First-principles data

When Pd₂Se₃Tl (P3̄m1, No. 164) is calculated with r2SCAN+rVV10, the unit cell volume is 270.1 Å³, the number of formula units Z is 2 and the volume per atom is 22.51 Å³.
When BaMnO₅Y₂ (Immm, No. 71) is calculated with PET-OMat-S (machine-learned potential), the unit cell volume is 264.7 Å³ and the number of atoms in the cell is 18.
When S₄SnZr (C2/m, No. 12) is calculated with r2SCAN+rVV10, the cell volume V is 278.3 Å³, the number of atoms in the cell is 12 and the volume per atom is 23.19 Å³.
We ran r²SCAN on AsLaMgSb (P4/nmm, No. 129) and found that its cell volume is 206.6 Å³, its number of atoms in the cell is 8 and its volume per atom is 25.83 Å³.